Calculated properties

With r2SCAN meta-GGA, we obtain for rhombohedral Ga₃O₃(PO₄) (R3m) an electrons per atom (filled shells, Ga 4s) of 0.5, a band centre from the valence band top (filled shells, Ga 4s) of -5.77 eV, an electrons per atom (filled shells, Ga 4p) of 0.7, a band centre from the valence band top (filled shells, Ga 4p) of -3.63 eV, an electrons per atom (filled shells, P 3p) of 1.0 and a band centre from the valence band top (filled shells, P 3p) of -5.12 eV.
Calculations on tetragonal magnesium germanium diphosphide (P4̄m2) with r²SCAN shifted to the HSE06 gap yield a refractive index at 589 nm (across c) of 2.98 and a refractive index at 589 nm (along c) of 3.25.